Within HSE06+SOC, AlAs/Ge on Ge(110) (remark: this method failed a lab check: barrier for electrons) is found to have an electron barrier from the first layer into the second of 0.007 eV. When the interface of Ge with AlAs is measured, the conduction band offset is 0.67 eV (AlAs's edge is the higher, average over several interfaces, amorphous or crystalline Ge, photoemission).

CrB-type ThCo was studied in r²SCAN, where its colour CIELAB (L*) equals 83, its colour CIELAB (a*) equals 0.00, its colour CIELAB (b*) equals 2 and its colour CIELAB (C*) equals 2.

Within r²SCAN+rVV10, BaSr2F (Fd-3m, cubic) is found to have a mean Bader charge (Ba) of 0.81 e, a mean Bader charge (Sr) of 0.08 e and a mean Bader charge (F) of -0.97 e.

Within r²SCAN+rVV10, the Pt(001)/wurtzite-structured AlN(11−20) interface (remark: this method failed its lab check) is found to have a work of separation of 2.84 J/m², a work of adhesion (at most twice the metal's surface energy) of 2.84 J/m² and a contact angle of 82 degrees.

Within SevenNet-0 (machine-learned potential), ordered In0.5Al0.25Ga0.25Se (P1, triclinic) is found to have a shear modulus (Hill average) of 7.28 GPa, a Young's modulus (Hill average) of 18.62 GPa, a highest zone-centre vibration of the computed cell of 348.8 cm⁻¹, a Poisson's ratio (Hill average) of 0.278, a longitudinal speed of sound in a polycrystal of 2.272 km/s and a transverse speed of sound in a polycrystal of 1.259 km/s.

Within r²SCAN+rVV10, Rb3TlI4 (I4/mmm, tetragonal) is found to have an energy above hull of 9 meV/atom, a cohesive energy of 2.79 eV/atom, a density of 4.29 g/cm³ and a formation energy with spin-orbit coupling of -1.422 eV/atom.

Within GGA-PBEsol, Y2Pt2Ga3 (C2/m, monoclinic) (constrained to the Y2Ni2Ga3 lattice) is found to have a density of states within about 0.2 eV of the Fermi level of 0.640 states/eV per atom.

Within r²SCAN, the (11-20) face of Sc3Zr (P-6m2, hexagonal) (film 9.8 angstroms in thickness) is found to have a mean distance to the nearest neighbour of 3.075 Å, a distance between the film's outermost nuclei of 8.232 Å and a shortest distance between two atoms of 2.976 Å.

Zr2RhHg (P4/mmm, tetragonal) was studied in GGA-PBEsol, where its lowest optical phonon at the zone centre (negative if imaginary) equals 78.28 cm⁻¹.

Within r²SCAN, Ni12As5 (I4/m, tetragonal) is found to have a wavelength (dip in reflectance) of 410 nm and a reflectance (dip in reflectance) of 39 %.

Within GGA-PBEsol, ordered In0.4Ga0.4Al0.2As (I-4m2, tetragonal) ((001) biaxial strain, ε = -0.8%) is found to have an energy relative to the unstrained cell of 0.945 meV/atom and a mean in-plane stress, positive in tension of -0.771 GPa.

MnSb2F12 (P-1, triclinic) was studied in r²SCAN+U+rVV10, where its mean on site force constant (Mn) equals 157 N/m, its mean on site force constant (Sb) equals 799 N/m and its mean on site force constant (F) equals 164 N/m.